DFT results

Ba2BiBr in R-3m | WC (remark: doubtful: it includes the strain energy of another functional's geometry) | formation energy -1.50 eV per atom
LiNbO3-type ZnSnO$_{3}$ | vdW-DF | formation energy -1.74 eV per atom